crystal, symmetry, functional, total magnetic moment per atom [μB/atom]
BiSbI4Cl2, C2/m, r2SCAN+D4, 0.00